According to r²SCAN, BaCa2MgSi2O8 (space group P-3, No. 147) has a band edge's slope at 300 K (valence edge at a fixed lattice) of 0.74 meV/K, a band edge's zero point shift (valence edge at a fixed lattice) of 459 meV and a band edge's shift at 300 K (valence edge at a fixed lattice) of 592 meV.
At the r²SCAN level, CrAlGe (space group Fdd2, No. 43) shows an electrons per atom (filled shells, Ge 4p) of 2.9 and a band centre from the Fermi level (filled shells, Ge 4p) of -4.08 eV.
At the G₀W₀@r²SCAN (with r²SCAN's spin-orbit coupling added) level, chalcopyrite MgSnP2 shows a calculated least direct gap by G0W0 with spin-orbit coupling of 2.28 eV and a calculated excess of the least direct gap over the band gap by G0W0 with spin-orbit coupling of 0.00 eV.
According to r²SCAN+rVV10, melt-quenched amorphous SiSrLaOxNy (Si:Sr:La = 71:19:10, O:N = 37:63) (remark: a learned potential made the glass) has a mean Born charge (La) of 3.91 e, a mean Born charge (N) of -2.43 e, a mean Born charge (O) of -2.10 e, a mean Born charge (Si) of 3.11 e and a mean Born charge (Sr) of 2.51 e.
According to r²SCAN, Pr2MoO6 (space group I41/acd, No. 142) (remark: 4f levels left out) has a gap slope with pressure of -47.1 meV/GPa, a calculated gap slope with log volume of 5.16 eV, a calculated least direct gap slope with log volume of 4.72 eV and a hydrostatic bulk modulus of 110 GPa.
According to PBEsol+DMFT, TiReSi (space group P-62m) has a largest lasting moment of a d shell in the paramagnet of 0.019 μB, a largest instantaneous moment of a d shell of 1.576 μB and a mass enhancement of the quasiparticles of 1.056.
According to HSE06, Rb5Hg3F12 (space group P-62m, No. 189) has a calculated gap of one spin of 4.73 eV.
At the r²SCAN level, SrIr3Al2 (space group P6/mmm, No. 191) shows a field gradient Vzz (Sr) of 2.10 ×10²¹ V/m², a field gradient's asymmetry (Sr) of 0.00, a quadrupole coupling size (Sr) of 15.5 MHz, a highest NQR line (Sr) of 2.58 MHz, a field gradient Vzz (Al) of -3.25 ×10²¹ V/m² and a field gradient's asymmetry (Al) of 0.00.
According to r²SCAN, NdPd2Ge2 (space group I4/mmm, No. 139) has an interband ε2 (0.5 eV) of 40, an interband ε2 (0.75 eV) of 35, an interband ε2 (1 eV) of 23, an interband ε2 (1.25 eV) of 15, an interband ε2 (1.5 eV) of 12 and an interband ε2 (2 eV) of 7.9.
At the HSE06 level, MnC6N2H4Br2 (space group P21) shows a calculated least direct gap of 2.74 eV.
According to r²SCAN, a Sn atom occupying a Ca lattice site in lime (calcium oxide) (1/16 substitution) has a substitution energy of 5.03 eV.
At the PBEsol level, ZrWSn2Se8 (space group C2/m, No. 12) shows a formation energy of -0.53 eV/atom.
According to PBEsol, Zr3InB (space group Pm-3m, No. 221) has a bulk modulus of 122 GPa.
At the HSE12s level, the (110) face of MoCr (space group Pm-3m, No. 221) (film thickness 12.7 Å) shows a calculated band gap of 0.00 eV.
At the r²SCAN level, the (010) face of Mg2PdO4 (space group Cmmm, No. 65) (O termination above 2 Mg, from the bulk band edges) shows a surface electron affinity of 3.73 eV.
At the r²SCAN+U shifted to the HSE06 gap level, Ag4Mn3O8 (space group R32, No. 155) shows a refractive index at long wavelengths of 2.65, an electronic permittivity of 7.01, a refractive index at 589 nm of 2.95, a birefringence at long wavelengths of 0.003, a birefringence at 589 nm of 0.007 and an onset of direct absorption at 1 per μm of 2.34 eV.
At the r²SCAN+rVV10 level, CsRbSnTeS2 (space group C2/m) shows an elastic constant (C44) of 1.8 GPa, an elastic constant (C55) of 14.5 GPa, an elastic constant (C66) of 3.4 GPa, an elastic constant (C15) of 7.6 GPa, an elastic constant (C25) of 0.5 GPa and an elastic constant (C35) of -4.8 GPa.
At the r²SCAN level, DyMn2Si2 (space group I4/mmm, No. 139) shows a formation energy of -0.64 eV/atom.
According to r²SCAN+rVV10, Cs2NaScP2 (space group Ibam) (at 300 K) has a median free path (heat carriers) of 16 nm, a median speed (heat carriers) of 1.8 km/s and a median lifetime (heat carriers) of 11 ps.
According to WC, Al6NP4As (space group P3m1, No. 156) (remark: doubtful: it includes the strain energy of another functional's geometry) has a formation energy of -0.54 eV/atom.
According to r²SCAN+U, Li2CeUF8 (space group I-4) has a calculated least direct gap of 0.87 eV and a calculated band gap with spin-orbit coupling of 0.67 eV.
At the r²SCAN with HSE06 band edges level, La on BP(110) (remark: this method failed a lab check: a barrier's change between two contacts on one III–V crystal; this method failed a lab check: a barrier's change between two nitrides or other such compounds on Si or Ge) shows an electron barrier of 1.24 eV and a hole barrier of 0.71 eV.
At the r²SCAN+rVV10 level, Nb2SiTe4 (space group P2/m, No. 10) shows a unscreened plasma energy of free electrons of 1.78 eV, a least unscreened plasma energy over polarisations of 0.41 eV, a lowest plasmon of 18.13 eV, a sunlight absorbed by an opaque piece of 59 %, a daylight through a 10 nm film of 32 % and a width of hyperbolic range of 0.07 eV.
According to r²SCAN, SrAu3Be (space group P4/nmm, No. 129) has a mean Bader charge (Sr) of 1.48 e, a mean Bader charge (Au) of -0.99 e and a mean Bader charge (Be) of 1.50 e.
At the HSE06 level, L10 VPt (ε = +2% along [001], all other strain components zero) (remark: without LO-TO splitting) shows a highest zone-center phonon frequency of 220 cm-1.
At the r²SCAN level, Nb6NiRu (space group Pm-3) shows a bulk modulus of 205 GPa.
At the HSEsol level, Ti2HgI2Br2 (space group C2/m) (remark: doubtful: it includes the strain energy of another functional's geometry) shows an energy of mixing from Ti2HgBr4 and Ti2HgI4 in the C2/m structure of 5.048 meV/atom.
According to r²SCAN, Ac3Cd2In3 (space group Cmcm, No. 63) has a volume of 31.5 Å³/atom.
At the HSE06 level, C7H14NNaO9P2 (space group P-1, No. 2) shows a calculated least direct gap of 4.57 eV and a calculated band gap with spin-orbit coupling of 4.54 eV.
At the r²SCAN level, Mo2SiGe (space group Amm2, No. 38) shows a density of states within about 0.2 eV of the Fermi level of 0.515 states/eV per atom, a Drude plasma energy (mean over directions) of 3.569 eV and a resistivity times mean free path, ρλ (mean over directions) of 16.28 10⁻¹⁶ Ω m².
According to HSE06, Y4CGa2 (space group I4/mmm, No. 139) has a bulk modulus of 68 GPa.
At the r²SCAN+U+rVV10 level, InVSbF6 (space group P3, No. 143) shows a formation energy of -2.42 eV/atom.